{"formula": "CsRbCa2H6", "sg": "Fm-3m", "case": "temperature: 600, bands: hse06, doping: 21", "xc": "r²SCAN's bands fitted to HSE06's (with spin-orbit coupling)", "bandgap of the input band structure (HSE06 with spin-orbit coupling, negative if the bands overlap) [eV]": 4.33}